{"compound": "LiGdHg30Se8S24", "space_group": "P1", "method": "r2SCAN+rVV10", "volume of the unit cell (64 atoms) [Å³]": 1663}
{"compound": "AsOF", "space_group": "P21", "method": "PET-OMat-S+D3(BJ) (machine-learned potential)", "unit cell volume [Å³]": 102.0, "number of formula units Z": 2}